Computed values

wurtzite manganese(II) oxide, temp. 300 K
functional: r2SCAN+U
a-axis phonon thermal conductivity κph: 17 W m-1 K-1
κph ∥ b: 17 W m-1 K-1
lattice part of the thermal conductivity along c: 23 W m-1 K-1
lab value: MnO (manganosite, Fm-3m): thermal conductivity 11.8 W/(m K) (298 K)

YbHg(111) [Pm-3m]/AlSb(111)A [F-43m], coincidence cell 3
functional: r2SCAN+rVV10
remark: this method failed a lab check: work of separation
work of interfacial separation: 1.45 J/m²

TaSc6O12 (R-3)
functional: r²SCAN
remark: may be too low, without LO-TO splitting
largest phonon frequency in the Brillouin zone: 778 cm⁻¹

RhPt6Al (P4/mmm)
functional: r²SCAN
DOS(EF): 1.07 per eV per atom

GaIrNiSc (I-4m2)
functional: r²SCAN
per-atom electron population of the occupied Ga(4s) states: 1.2
centroid of the occupied Ga 4s PDOS (EF = 0): -7.53 eV
per-atom electron population of the occupied Ga(4p) states: 2.5
centroid of the occupied Ga 4p PDOS (EF = 0): -3.82 eV

CrNb2Ti8Sb5 (I422)
functional: r²SCAN
formation energy per atom: -0.45 eV/atom

ScSr2O3I (P4/nmm)
functional: r2SCAN+rVV10
formation energy per atom: -3.17 eV/atom

Al5Rh2 (10-11) (P63/mmc), terminated by Al over Al and 2 Rh
functional: r²SCAN
work function Φ: 4.37 eV